Computed values

DFT-r2SCAN run on LuAg2ScO4 (P-3m1) finished: electric field gradient V_zz at Sc = 4.73 ×10²¹ V/m², η_Q(Sc) = 0.00, absolute value of the nuclear quadrupole coupling constant of scandium = 25.2 MHz, max. NQR freq. (Sc) = 5.39 MHz